Calculated properties

| Compound | Space group | System | Method | Result |
|---|---|---|---|---|
| AlCo2Tm2 | Immm | - | DFT (r2SCAN) | density of states at the Fermi level 0.72 per eV per atom |
| aluminium orthovanadate | C2/m | at 300 kelvin | DFT (r2SCAN) | frequency ω at which the normalized cumulative κ_L of 100 nm grains reaches 50% 139 cm^-1; frequency ω at which the normalized cumulative κ_L of 100 nm grains reaches 90% 387 cm^-1 |
| Tl2NpI4Br2 | C2/m | - | r²SCAN+rVV10 | E_f -1.09 eV/atom |
| Ti16CaC8As7 | P-6m2 | - | DFT (r2SCAN) | elastic shear modulus 79 GPa; tensile modulus 203 GPa |